| Crystal | Symmetry | Case | Functional | Remark | Result |
|---|---|---|---|---|---|
| ZrNi2Si2 | I4/mmm | Co substituting for Si, 1 in 10 | r2SCAN+rVV10 | - | near-Fermi-level density of states (DOS, window half-width ≈ 0.4 eV) 0.634 states/eV per atom |
| NaCl-type chromium monocarbide | - | spin polarization neglected | r2SCAN | - | mass per unit volume 6.40 g/cm^3; cohesive energy of the solid 5.27 eV atom⁻¹; electronic density of states at the Fermi level N(EF) 1.005 per eV per atom |
| PtSrP₂O₇ | Imma | - | r2SCAN shifted to the HSE06 gap | - | refractive index at 589 nm for light polarized along a 1.95; refractive index along the b axis at 589 nm 1.78; refractive index nc at 589 nm 1.80 |
| anti-K2NiF4-type Ca₄Sb₂O | - | substitutional lanthanum on the calcium site, 4e (0, 0, 0.17), under optimal growth conditions for forming this defect | r2SCAN+rVV10 with HSE06 band edges | - | ΔEf(q = +1) with the Fermi energy at the VBM -1.04 eV; ΔEf(q = 0) with the Fermi energy at the VBM 0.49 eV |
| CdBe₄Se₅ | P3m1 | - | SevenNet-0 (machine-learned potential) | without LO-TO splitting | top zone-centre optical mode 512 cm-1 |
| PdCr3S6 | R-3 | - | r2SCAN | - | plasma frequency ωp 1.43 eV; RMS Fermi velocity 1.95 ×10⁵ m/s; interconnect figure of merit ρλ 54.2 ×10⁻¹⁶ Ω m²; lowest plasma frequency ωp 1.38 eV; plasma frequency along the direction where it is highest 1.54 eV; resistivity–mean free path product along the best axis 50.0 ×10⁻¹⁶ Ω m² |
| CrPSe₃ | Pnma | - | r2SCAN+rVV10 | - | zz component of the Cr electric-field-gradient tensor in its principal axis system 0.85 ×10²¹ V/m²; ηQ(Cr) 0.56; magnitude of CQ(Cr) 3.08 MHz; highest Cr NQR frequency 1.62 MHz; zz component of the P electric-field-gradient tensor in its principal axis system -8.39 ×10²¹ V/m²; ηQ(P) 0.10 |
| CuYOSe | P4/nmm | - | r2SCAN + SOC | - | undoped thermopower at 900 K with ∇T along a -536 μV/K; thermopower S (undoped, c direction, 900 K) -868 μV/K |
| ordered ZnSe₀.₂S₀.₈ | I4̄m2 | (0 0 1) slab, terminated by half a plane of Zn, with S, Zn, S, Zn, S, Zn and S beneath and, on the other side, terminated by half a plane of Zn, with Se beneath | r2SCAN | - | mean specific surface energy 0.71 J m-2; directionally averaged mean tensile surface stress f -0.3 N/m |
| SnKCsSe₂S | C2/m | - | r2SCAN+rVV10 | - | Sn 5p orbital occupancy per atom 2.1; Se 4p orbital occupancy per atom 4.9; barycentre of the filled part of the Se 4p band referenced to the valence band edge Ev -0.94 eV; S 3p orbital occupancy per atom 4.8; barycentre of the filled part of the S 3p band referenced to the valence band edge Ev -2.18 eV |
| a-AlO (atomic ratio Al:O = 40:60) | - | substitutional lead on the aluminum site, site average | HSE06 | this method missed its lab check; a learned potential made the glass | ε_vert(+1→0) − E_VBM 4.05 eV; unrelaxed charge transition level, energy below E_CBM, +1 → 0 in the +1 geometry 1.42 eV; ε_vert(0→+1) − E_VBM 0.58 eV; unrelaxed charge transition level, energy below E_CBM, 0 → +1 in the 0 geometry 4.88 eV; ε_vert(0→-1) − E_VBM 3.52 eV; unrelaxed charge transition level, energy below E_CBM, 0 → -1 in the 0 geometry 1.94 eV |
| AlBiS₃ | P2₁/c | - | r2SCAN+rVV10 | - | zz component of the Bi electric-field-gradient tensor in its principal axis system -29.4 ×10²¹ V/m²; ηQ(Bi) 0.59; magnitude of CQ(Bi) 300 MHz; highest Bi NQR frequency 48.5 MHz; zz component of the Al electric-field-gradient tensor in its principal axis system -1.63 ×10²¹ V/m²; ηQ(Al) 0.96 |
| ordered NaInSe₀.₅Te₁.₅ | C2 | - | PBEsol | - | mean In-site bond distance (CN = 4) 2.736 Å |
| ordered Cs₀.₅Rb₀.₅LiS | P4mm | - | SevenNet-l3i5 (machine-learned potential) | without LO-TO splitting | top zone-centre optical mode 357 cm-1 |
| C₁₄H₁₄Zr | Cc | - | r2SCAN+rVV10 | - | convex hull distance ΔE_hull 211 meV atom⁻¹; cohesive energy of the solid 5.07 eV atom⁻¹; mass per unit volume 1.68 g/cm^3 |
| Li6PO5Cl | F-43m | - | PBEsol | - | theoretical energy band gap 5.45 eV |
| Cs2SI2Cl2Br2 | Fmmm | - | r2SCAN | doubtful | average electronic part of the relative permittivity 6.038; long-wavelength index of refraction (isotropic average) 2.457 |
| La₂SiO₄Te | Pbcm | at T = 600 K | r2SCAN | - | Λ_median of heat-carrying phonons 5.1 nm; median vg (heat carriers) 2.0 km s⁻¹; median lifetime of heat-carrying phonons 3.2 ps |
| SnNi₂Te₂ | - | isolated sheet | HSE06+D3(BJ) | doubtful: it includes the strain energy of another functional's geometry | formation energy from the elements -0.23 eV atom⁻¹ |
| Au₅Cu | P2/m | - | PBEsol | doubtful: the k-mesh, or the interpolation on it, may be too coarse | cell length a 3.984 Å; b-axis length 4.054 Å; unit cell dimension c 6.310 Å; ⟨dNN⟩ 2.780 Å |
| Li₂NaSb | Amm2 | - | PBEsol | - | minimum optical phonon frequency ω_min at the Γ point (imaginary modes negative) 15.74 cm-1 |
| Cs₂RbFeC₆N₆ | P2₁/c | - | r2SCAN | - | formation energy from the elements -0.20 eV atom⁻¹ |
| SnHgAg₂Te₃S | Cm | - | r2SCAN+rVV10 | - | net magnetic moment μ 0.00 μB/atom |
| Zn₂AsBr | I4̄2d | - | r2SCAN | - | r²SCAN energy gap without spin-orbit interaction 1.74 eV |
| RuNiLa₃ | Pmmn | - | r2SCAN | - | ⟨q_Bader⟩(La) 0.94 e; ⟨q_Bader⟩(Ni) -1.26 e; ⟨q_Bader⟩(Ru) -1.57 e |
| Mg₁₅Sc₂La₂ | R3̄m | - | r2SCAN | - | zz component of the La electric-field-gradient tensor in its principal axis system 0.35 ×10²¹ V/m²; ηQ(La) 0.00; magnitude of CQ(La) 1.76 MHz; highest La NQR frequency 0.377 MHz; zz component of the Sc electric-field-gradient tensor in its principal axis system 0.27 ×10²¹ V/m²; ηQ(Sc) 0.00 |
| CrBi₂K₃Se₆ | C2/m | - | r2SCAN+rVV10 | - | density of states effective mass for electrons 3.5 mₑ; electron effective density of states (Nc) at 300 K 1.6e+20 cm^-3; energy separation to the next conduction band of the same spin 0.01 eV; hole effective mass mh* 1.4 mₑ; hole DOS effective mass 7.2 mₑ; valence-band effective DOS at 300 K 4.9e+20 cm^-3 |
| VTi₃O₆ | Cc | - | r2SCAN | - | maximum magnetic moment on an individual atom 1.93 μB; magnetization 0.00 T; energetic preference for ferromagnetism over the lowest-lying alternative ordering -3 meV per magnetic atom |
| Cu₅LaBa₂S₆ | C2/m | at T = 300 K | r2SCAN | - | frequency at 50% cumulative lattice thermal conductivity for 100 nm grains 39 cm-1; frequency at 90% cumulative lattice thermal conductivity for 100 nm grains 108 cm-1 |
| RuPO₄ | Cmcm | - | r2SCAN | - | elastic stiffness constant C11 335 GPa; elastic stiffness constant C12 99.5 GPa; elastic stiffness constant C13 139 GPa; elastic stiffness constant C22 159 GPa; elastic stiffness constant C23 70.8 GPa; elastic stiffness constant C33 211 GPa |
| C₃₆H₁₆F₁₀O₂ | P1̄ | - | HSE06 | - | theoretical energy band gap 2.42 eV |
| PtAgF₆ | P1̄ | - | r2SCAN | - | bulk modulus under hydrostatic loading 32.9 GPa |